When monoclinic Ta₂TiSe₄ (space group C2/m) is calculated with PET-OMat-S (machine-learned potential), the conventional cell volume is 276.8 Å³ and the number of atoms in the cell is 14. We ran r2SCAN on PdGe2Te4 (space group R-3m) and found that its conventional cell volume (hexagonal axes) is 1137 Å³, its number of formula units Z is 6 and its volume per atom is 27.06 Å³. We ran SevenNet-l3i5 (machine-learned potential) on trigonal Hg₃Cd₂MgS₆ (space group P3m1) and found that its cell volume V (Z = 1) is 313.7 Å³. We ran PBEsol on rhombohedral AlGaN₂ (space group R3m) and found that its unit cell volume (hexagonal axes) is 131.2 Å³, its number of formula units Z is 3 and its volume per atom is 10.93 Å³.